- GaSnTaO6 [P42nm]: r²SCAN ρ_calc 7.62 g cm⁻³, decomposition energy ΔEd (compound minus competing phases) 31 meV per atom, atomisation energy per atom 5.80 eV atom⁻¹
- Cs5Y9CuAs3Se12 [P321]: r2SCAN+rVV10 ρ_calc 4.94 g cm⁻³, decomposition energy ΔEd (compound minus competing phases) 35 meV per atom, atomisation energy per atom 4.86 eV atom⁻¹
- LiSr4CuNi2N4 [Cmmm]: r²SCAN ρ_calc 4.75 g cm⁻³
- CdBe2HgSe4 [I-42m]: HSE06 ρ_calc 5.969 g cm⁻³, mean nearest-neighbor separation 2.370 angstrom, unit-cell parameter a 5.531 angstrom, cell length c 11.77 angstrom, average Se-site bond length (4 nearest neighbors) 2.458 angstrom
- Mg5Sn3Se8 [R-3m]: r²SCAN ρ_calc 4.930 g cm⁻³, mean nearest-neighbor separation 2.807 angstrom, unit-cell parameter a 8.064 angstrom, cell length c 19.91 angstrom, average Mg-site bond length (6 nearest neighbors) 2.797 angstrom
- BF2 [P21/c]: r2SCAN+D3(BJ) ρ_calc 2.096 g cm⁻³, mean nearest-neighbor separation 1.322 angstrom, lattice parameter β (conventional cell) 125.3 deg, shortest F nearest-neighbour distance 1.319 angstrom, distance from F to its farthest first-shell neighbor 1.328 angstrom [observed: density = 1.92 g/cm³ (monoclinic, calculated from crystal structure)]
- Sr4Cu2O7 [P21/c]: r²SCAN ρ_calc 5.45 g cm⁻³, decomposition energy ΔEd (compound minus competing phases) -33 meV per atom, atomisation energy per atom 4.88 eV atom⁻¹
- lithium metahafnate [C2/c]: r²SCAN ρ_calc 6.70 g cm⁻³, decomposition energy ΔEd (compound minus competing phases) -23 meV per atom, atomisation energy per atom 6.01 eV atom⁻¹ [observed: Li2HfO3 (Cc): density = 6.54 g/cm³ (directly measured, not X-ray density)]
- Cs2YNi4Ge4 [I4/mmm]: r2SCAN+rVV10 ρ_calc 5.30 g cm⁻³, decomposition energy ΔEd (compound minus competing phases) 99 meV per atom, atomisation energy per atom 4.19 eV atom⁻¹, total DOS at the Fermi energy 0.77 per eV per atom
- LaPt5Sb [R-3]: r²SCAN (remark: elastically unstable) ρ_calc 15.6 g cm⁻³
- double perovskite barium indium tantalate: r²SCAN ρ_calc 7.73 g cm⁻³, decomposition energy ΔEd (compound minus competing phases) -71 meV per atom, atomisation energy per atom 6.13 eV atom⁻¹
- SrMnN2 [Pbca]: r²SCAN ρ_calc 4.94 g cm⁻³, decomposition energy ΔEd (compound minus competing phases) 129 meV per atom, atomisation energy per atom 4.36 eV atom⁻¹, total DOS at the Fermi energy 0.13 per eV per atom
- Ba4AsTe2Br [Cmmm]: r2SCAN+rVV10 ρ_calc 4.85 g cm⁻³, decomposition energy ΔEd (compound minus competing phases) 11 meV per atom, atomisation energy per atom 4.30 eV atom⁻¹
- LiTiMoS4 [Imma]: r²SCAN ρ_calc 3.51 g cm⁻³, decomposition energy ΔEd (compound minus competing phases) 121 meV per atom, atomisation energy per atom 4.62 eV atom⁻¹
- Ba3B12Se2 [I4/mmm]: r²SCAN ρ_calc 4.67 g cm⁻³, decomposition energy ΔEd (compound minus competing phases) 23 meV per atom, atomisation energy per atom 5.77 eV atom⁻¹
- Y5Ta2O12 [C2/m]: r2SCAN+rVV10 ρ_calc 6.56 g cm⁻³, decomposition energy ΔEd (compound minus competing phases) 39 meV per atom, atomisation energy per atom 7.50 eV atom⁻¹, total DOS at the Fermi energy 0.06 per eV per atom